First-principles data

Task: estimate the DFT-r2SCAN result for Zr4NiAg [P4/mcc].
Answer: energy above the hull (EAH) 60 meV/atom, atomisation energy per atom 5.19 eV/atom, electronic DOS g(E$_F$) 1.04 per eV per atom, bare linear specific-heat coefficient γ$_b$ 14.76 mJ/(mol K²) and density 7.41 g cm⁻³

Q: What does PBEsol+DMFT give for Ru3PtAl4 [Pmmm]?
A: The coefficient of the T-linear term in the electronic heat capacity is 9.896 mJ/(mol K²).

Q: What does DFT-r2SCAN give for Mo$_2$Nb$_3$Ti$_2$ [C2/m, #12]?
A: The energy above the hull (EAH) is 52 meV/atom, the atomisation energy per atom is 5.74 eV/atom, the electronic DOS g(E$_F$) is 1.33 per eV per atom, the bare linear specific-heat coefficient γ$_b$ is 21.98 mJ/(mol K²) and the density is 7.97 g cm⁻³.

Q: What does DFT-r2SCAN give for Hf4NiC2 [Cmcm]?
A: The energy above the hull (EAH) is 33 meV/atom, the atomisation energy per atom is 7.25 eV/atom, the electronic DOS g(E$_F$) is 0.40 per eV per atom, the bare linear specific-heat coefficient γ$_b$ is 6.65 mJ/(mol K²), the density is 12.53 g cm⁻³ and the formation energy per atom including spin-orbit coupling is -0.779 eV/atom.

Q: What does PBEsol+DMFT give for a MoCrY$_2$CSi$_2$(010) slab [Cm, #8] (3.7 Å thin film)?
A: The coefficient of the T-linear term in the electronic heat capacity is 12.530 mJ/(mol K²).

Task: estimate the r2SCAN+U result for CrGaZnO$_4$ [Imma, #74].
Answer: 50 K vibrational entropy 4.2 J/(mol K), 100 K vibrational entropy 21.7 J/(mol K), 200 K vibrational entropy 68.6 J/(mol K), 298 K vibrational entropy 114.1 J/(mol K), 600 K vibrational entropy 217.0 J/(mol K) and 1000 K vibrational entropy 301.7 J/(mol K)

Q: What does DFT-r2SCAN give for Ir$_4$YSi$_2$ [P4$_2$/mnm, #136]?
A: The energy above the hull (EAH) is 93 meV/atom, the atomisation energy per atom is 6.85 eV/atom, the electronic DOS g(E$_F$) is 0.45 per eV per atom, the bare linear specific-heat coefficient γ$_b$ is 7.49 mJ/(mol K²), the density is 13.86 g cm⁻³ and the formation energy per atom including spin-orbit coupling is -0.847 eV/atom.

Q: What does DFT-r2SCAN give for Al$_2$AsP [P-4m2, #115]?
A: The constant-volume heat capacity at 50 K is 14.8 J/(mol K), the constant-volume heat capacity at 100 K is 38.8 J/(mol K), the constant-volume heat capacity at 200 K is 71.6 J/(mol K), the constant-volume heat capacity at 298 K is 84.8 J/(mol K), the constant-volume heat capacity at 600 K is 95.6 J/(mol K) and the constant-volume heat capacity at 1000 K is 98.4 J/(mol K).

Task: estimate the PET-OMAD-S (machine-learned potential) result for ScAlN2 [Cmmm].
Answer: lowest ω$_{opt}$(Γ) (< 0 if imaginary) 129.6 1/cm, average linear thermal expansion coefficient at 300 K 10.14 10⁻⁶/K, heat-capacity-weighted average of the mode Grüneisen parameters at 300 K 2.147, heat capacity at 300 K under constant pressure 75.12 J/(mol K) and absolute entropy at 298.15 K 61.04 J/(mol K)

Task: estimate the PBEsol+DMFT result for Ti2ZnAl3 [Cmmm].
Answer: coefficient of the T-linear term in the electronic heat capacity 8.628 mJ/(mol K²)

Task: estimate the r2SCAN+rVV10 result for PtFr$_4$O$_4$ [I4/m, #87].
Answer: energy above the hull (EAH) 0.0 meV/atom, electronic DOS g(E$_F$) 0.36 per eV per atom, bare linear specific-heat coefficient γ$_b$ 7.65 mJ/(mol K²), density 8.38 g cm⁻³ and formation energy per atom including spin-orbit coupling -1.219 eV/atom

Task: estimate the DFT-r2SCAN result for Zn$_5$PdIr$_2$Mg$_2$ [P4/mbm, #127].
Answer: energy above the hull (EAH) 85 meV/atom, atomisation energy per atom 3.24 eV/atom, electronic DOS g(E$_F$) 0.39 per eV per atom, bare linear specific-heat coefficient γ$_b$ 9.3 mJ/(mol K²), density 9.19 g cm⁻³ and formation energy per atom including spin-orbit coupling -0.319 eV/atom

Task: estimate the DFT-r2SCAN result for Sn$_4$Ni$_{15}$Zr [P4/mmm, #123].
Answer: energy above the hull (EAH) 10 meV/atom, atomisation energy per atom 4.61 eV/atom, electronic DOS g(E$_F$) 0.42 per eV per atom, bare linear specific-heat coefficient γ$_b$ 20.0 mJ/(mol K²), density 9.54 g cm⁻³ and formation energy per atom including spin-orbit coupling -0.188 eV/atom

Q: What does DFT-r2SCAN give for BaPtP$_2$O$_8$ [C2/m, #12]?
A: The constant-volume heat capacity at 50 K is 38 J/(mol K), the constant-volume heat capacity at 100 K is 86 J/(mol K), the constant-volume heat capacity at 200 K is 154 J/(mol K), the constant-volume heat capacity at 298 K is 198 J/(mol K), the constant-volume heat capacity at 600 K is 259 J/(mol K) and the constant-volume heat capacity at 1000 K is 283 J/(mol K).

Task: estimate the PBEsol+DMFT result for CoSrS$_2$ [P4/nmm, #129].
Answer: coefficient of the T-linear term in the electronic heat capacity 14.100 mJ/(mol K²)

Q: What does DFT-r2SCAN give for Al$_3$Ni$_{12}$Hf [P4/mmm, #123]?
A: The energy above the hull (EAH) is 7 meV/atom, the atomisation energy per atom is 5.00 eV/atom, the electronic DOS g(E$_F$) is 0.55 per eV per atom, the bare linear specific-heat coefficient γ$_b$ is 21.0 mJ/(mol K²), the density is 8.80 g cm⁻³ and the formation energy per atom including spin-orbit coupling is -0.437 eV/atom.

Task: estimate the DFT-r2SCAN result for LuScO3 [P63cm].
Answer: 50 K vibrational entropy 6.0 J/(mol K), 100 K vibrational entropy 23.0 J/(mol K), 200 K vibrational entropy 63.0 J/(mol K), 298 K vibrational entropy 98.0 J/(mol K), 600 K vibrational entropy 173.5 J/(mol K) and 1000 K vibrational entropy 235.0 J/(mol K)

Task: estimate the PBEsol+DMFT result for TiCo$_2$Si$_2$ [I4/mmm, #139].
Answer: coefficient of the T-linear term in the electronic heat capacity 7.740 mJ/(mol K²)

Q: What does DFT-r2SCAN give for Ir2Si [Pnma]?
A: The constant-volume heat capacity at 50 K is 19.2 J/(mol K), the constant-volume heat capacity at 100 K is 42.3 J/(mol K), the constant-volume heat capacity at 200 K is 61.8 J/(mol K), the constant-volume heat capacity at 298 K is 68.4 J/(mol K), the constant-volume heat capacity at 600 K is 73.2 J/(mol K) and the constant-volume heat capacity at 1000 K is 74.1 J/(mol K).

Q: What does DFT-r2SCAN give for GaNi$_2$La [Pmmn, #59]?
A: The energy above the hull (EAH) is 10 meV/atom, the atomisation energy per atom is 4.52 eV/atom, the electronic DOS g(E$_F$) is 0.53 per eV per atom, the bare linear specific-heat coefficient γ$_b$ is 5.04 mJ/(mol K²) and the density is 7.44 g cm⁻³.

Task: estimate the DFT-r2SCAN result for Zn$_{23}$Y$_6$ [Fm-3m, #225].
Answer: 50 K vibrational entropy 110 J/(mol K), 100 K vibrational entropy 383 J/(mol K), 200 K vibrational entropy 803 J/(mol K), 298 K vibrational entropy 1076 J/(mol K), 600 K vibrational entropy 1569 J/(mol K) and 1000 K vibrational entropy 1937 J/(mol K)

Task: estimate the DFT-r2SCAN result for Cu$_4$PtPd [Cmcm, #63].
Answer: energy above the hull (EAH) 12 meV/atom, atomisation energy per atom 4.36 eV/atom, electronic DOS g(E$_F$) 0.30 per eV per atom, bare linear specific-heat coefficient γ$_b$ 4.32 mJ/(mol K²), density 12.05 g cm⁻³ and formation energy per atom including spin-orbit coupling -0.129 eV/atom

Q: What does r2SCAN+U give for Zn2CoTeO6 [C2/c]?
A: The 50 K vibrational entropy is 11 J/(mol K), the 100 K vibrational entropy is 47 J/(mol K), the 200 K vibrational entropy is 124 J/(mol K), the 298 K vibrational entropy is 192 J/(mol K), the 600 K vibrational entropy is 341 J/(mol K) and the 1000 K vibrational entropy is 462 J/(mol K).

Q: What does PBEsol+DMFT give for In$_3$Nb$_4$ [I4/mmm, #139]?
A: The coefficient of the T-linear term in the electronic heat capacity is 11.781 mJ/(mol K²).

Q: What does PBEsol+DMFT give for a NiZr$_2$P$_2$(10-10) slab [P6$_3$/mmc, #194] (6.5 Å thin film)?
A: The coefficient of the T-linear term in the electronic heat capacity is 5.415 mJ/(mol K²).

Task: estimate the r2SCAN+DMFT at 600 K with a fixed double counting result for Ti$_5$Si [R32, #155].
Answer: magnetic-ion character at the poorer band edge in DMFT, set to 0 if gapless or if a wide band determines the gap 0.00 % and electronic heat capacity coefficient by DMFT 11.4 mJ/(mol K²)

Q: What does PBEsol+DMFT give for W$_5$Mn$_2$ [C2/m, #12] (using the V$_2$W$_5$ cell parameters)?
A: The coefficient of the T-linear term in the electronic heat capacity is 46.732 mJ/(mol K²).

Task: estimate the DFT-r2SCAN result for amorphous Co60Fe29Nb11 (remark: a learned potential made the glass; some cells are partly ordered).
Answer: vibrational entropy at 300 K 3.60 k_B per atom and zero-point vibrational energy 35.8 meV/atom

Q: What does PBEsol+DMFT give for NbPt$_2$S$_6$ [C2/m, #12]?
A: The coefficient of the T-linear term in the electronic heat capacity is 16.848 mJ/(mol K²).

Task: estimate the DFT-r2SCAN result for Al$_2$Y$_6$CO [Fm-3m, #225].
Answer: energy above the hull (EAH) 0.0 meV/atom, atomisation energy per atom 5.29 eV/atom, electronic DOS g(E$_F$) 0.41 per eV per atom, bare linear specific-heat coefficient γ$_b$ 9.6 mJ/(mol K²) and density 4.62 g cm⁻³

Task: estimate the DFT-r2SCAN result for ScNi3Si2 [C2/m].
Answer: energy above the hull (EAH) 7 meV/atom, atomisation energy per atom 5.31 eV/atom, electronic DOS g(E$_F$) 0.50 per eV per atom, bare linear specific-heat coefficient γ$_b$ 7.14 mJ/(mol K²) and density 5.90 g cm⁻³

Q: What does PBEsol+DMFT give for Co$_2$TaB$_4$ [Immm, #71]?
A: The coefficient of the T-linear term in the electronic heat capacity is 5.607 mJ/(mol K²).